Simulation summary

DFT-r2SCAN predicts that Li₃PmTb₂S₆ in C2/m (remark: 4f levels left out) has an energy above hull of 3 meV/atom and a density of 4.45 g/cm³.
DFT-r2SCAN gives cubic dititanium carbide a volume of 13.3 Å³ per atom.